1. chalcopyrite MgGeAs$_2$(110)/tetragonal CdSnP$_2$(110) heterointerface: HSE06 (remark: not checked against measurements) valence band lineup (MgGeAs$_2$ measured from CdSnP$_2$) 0.02 eV, conduction band lineup (MgGeAs$_2$ measured from CdSnP$_2$) 0.34 eV
2. HfPtS$_3$Se (Cm): r2SCAN+D3(BJ) frequency of the lowest Γ-point optical mode (negative values denote imaginary frequencies) 24.76 1/cm
3. Pd$_8$In$_2$Se (Immm): HSE06 computed band gap with SOC 0.00 eV
4. PtF4 (Fdd2), S on F's site, site 16b at 0.12 0.09 0.26: HSE06 ε(1+/0) − E$_v$ 0.44 eV, E$_c$ − ε(1+/0) 2.99 eV
5. Sr$_3$As$_2$ (Pnma): r2SCAN+rVV10 one-dimensional rms displacement of Sr atoms at 0 K 0.045 angstrom, one-dimensional rms displacement of As atoms at 0 K 0.046 angstrom
6. Pt2CuB (Cmcm): r2SCAN plasma frequency 4.97 eV, rms Fermi velocity ⟨v_F²⟩^(1/2) 6.85 ×10⁵ m/s, interconnect figure of merit ρλ 14.5 ×10⁻¹⁶ Ω m², lowest plasma frequency ω$_p$ 4.27 eV, plasma frequency along the direction where it is highest 5.51 eV, electrical resistivity times electron mean free path (ρ·λ) for transport along the best axis 12.2 ×10⁻¹⁶ Ω m²
7. Ca$_2$MnVO$_6$(12$\bar{1}$) (P2$_1$/m), terminated by half a layer of O over half a layer of O and O: r2SCAN+U outward shift δz of outer O atoms with respect to mid-slab -0.14 angstrom
8. NaTlCo2Cl6 (C2/c): r2SCAN+U+rVV10 formation energy -1.21 eV per atom
9. ZrCrB$_4$ (Cmmm): r2SCAN net magnetic moment μ 0.00 μ_B/atom
10. HgZnSe$_2$ (P3m1): PET-OMAD-S (machine-learned potential) mean atomic volume 25.5 Å³ per atom
11. BaMg$_3$Ge$_2$ (C2/m): r2SCAN+rVV10 DFT (r2SCAN+rVV10) work of adhesion to the aluminum (111) surface 1.32 J m-2
12. open-framework Si (Si24): r2SCAN shifted to the HSE06 gap zero-frequency electronic refractive index 3.37, ε$_∞$ 11.3, refractive index at a wavelength of 589 nm 3.88, optical birefringence (λ → ∞) 0.108, birefringence at a wavelength of 589 nm 0.234, direct absorption onset at α = 1 μm⁻¹ 2.22 eV [measured: Si (Fd-3m): refractive index 3.5 (at 1300 nm), electronic permittivity 11.9 (300 K)]